DFT results

| compound | symmetry | case | theory | remark | result |
|---|---|---|---|---|---|
| ordered GeTe0.5Se0.5 | R3m | conduction electrons | r2SCAN + SOC | The undoped crystal's own electrons and holes change the coefficient by 10 μV/K or more up to 10¹⁸ per cm³ at 300 K, up to 10¹⁹ at 600 K and up to 10²⁰ at 900 K, and the second set's often at heavier doping and lower temperature too. Those values hang on the gap, and on giving electrons and holes the same relaxation time. r2SCAN usually makes a gap too narrow. HSE06 gives these bands a gap of 0.30 eV | S at carrier concentration 1e+18 cm⁻³ and T = 600 K -101 uV/K; S at carrier concentration 1e+19 cm⁻³ and T = 600 K -184 uV/K; S at carrier concentration 1e+20 cm⁻³ and T = 600 K -181 uV/K; S at carrier concentration 1e+21 cm⁻³ and T = 600 K -64 uV/K |
| Ge(111) contacted by NbGa3 | - | - | r2SCAN with HSE06 band edges | this method failed its lab check | n-type Schottky barrier 0.77 eV; p-type Schottky barrier -0.12 eV |
| Ag | Fm-3m | In substituting for Ag, 1 in 27 | GGA-PBEsol | doubtful | density of states within about 0.4 eV of the Fermi energy 0.309 states/eV per atom |
| Ti3Sn | Pm-3n | - | r²SCAN | - | ε_2^inter(3 eV) 14; ε_2^inter(5 eV) 7.1 |
| Fm-3m Cu(110) on Cmc21 Ge2ON2(110) | - | - | r2SCAN+rVV10 | this method failed a lab check: work of separation | work of separation (WoS) 1.93 J/m^2 |
| YSc3S6 | P21/m | - | r2SCAN + SOC | The undoped crystal's own electrons and holes change the coefficient by 10 μV/K or more up to 10¹⁸ per cm³ at 900 K, and the second set's often at heavier doping and lower temperature too. Those values hang on the gap, and on giving electrons and holes the same relaxation time. r2SCAN usually makes a gap too narrow. HSE06 gives these bands a gap of 1.55 eV | intrinsic conductivity per unit relaxation time (σ/τ) along the best-conducting principal axis at T = 600 K 0.00031 ×10¹⁸ per Ω m s; intrinsic conductivity per unit relaxation time (σ/τ) along the best-conducting principal axis at T = 900 K 0.013 ×10¹⁸ per Ω m s; second-largest eigenvalue of the σ/τ tensor at zero doping and 600 K 0.00027 ×10¹⁸ per Ω m s; second-largest eigenvalue of the σ/τ tensor at zero doping and 900 K 0.013 ×10¹⁸ per Ω m s; smallest eigenvalue of the σ/τ tensor at zero doping and 600 K 0.00012 ×10¹⁸ per Ω m s; smallest eigenvalue of the σ/τ tensor at zero doping and 900 K 0.0051 ×10¹⁸ per Ω m s |
| AuInSe2 | C2 | - | GGA-PBEsol | doubtful | mean clamped-ion dielectric constant 12.05; zero-frequency electronic refractive index (directional average) 3.472 |
| 3C-SiC(100) contacted by NbGa3 | - | - | r²SCAN | - | interfacial energy per unit area (γ_int) 2.16 J/m^2 |
| Ba6FGa2N | Fm-3m | - | r2SCAN+rVV10 | - | shortest Ba–N bond length 2.65 angstrom; shortest Ba–F bond length 2.81 angstrom; shortest Ba–Ga bond length 3.87 angstrom |
| Co6S8Sr | R-3 | - | r²SCAN | - | absolute value of eQV_zz/h at the cobalt nucleus 30.8 MHz; highest NQR transition frequency for Co 6.58 MHz |
| HgGa4As4S | Cm | neutral As vacancy (site 4 of 4), 30-atom cell | r²SCAN | - | average outward displacement of the defect's nearest neighbors -0.186 angstrom; max. displacement of host atoms 0.446 angstrom |
| Pt7Zn3 | C2/m | - | r²SCAN | - | real part of the dielectric function at 633 nm -5.3; imaginary part of the dielectric constant at a wavelength of 633 nm 28 |